First-principles data

compound  space group  theory  result
CsHgInF6  P312, #149  DFT (PBEsol)  unit-cell volume 191.8 Å³; number of formula units Z 1; volume per atom 21.31 Å³
Bi2TeO6  Aea2, #41  DFT (r2SCAN)  unit cell volume (Z = 4) 485.0 Å³
rhombohedral LaAlO3  R-3c, #167  DFT (PBEsol)  unit cell volume (hexagonal axes, 30 atoms) 324.9 Å³
V4GeSiN2  P-6m2, #187  DFT (LDA)  cell volume (8 atoms) 87.99 Å³; volume per atom 11.00 Å³
Cr2PBr2I  Pmm2, #25  rev-vdW-DF2  conventional cell volume 146.5 Å³; number of atoms in the cell 6
V3Mn2Ni  P4/mmm, #123  DFT (r2SCAN)  conventional cell volume (Z = 1) 76.80 Å³
ThSbTe  P4/nmm  PET-OMat-S (machine-learned potential)  unit cell volume 181.0 Å³; number of atoms in the cell 6
RbSbO3  Pm-3m, #221  SevenNet-0 (machine-learned potential)  volume of the unit cell 68.40 Å³; number of formula units Z 1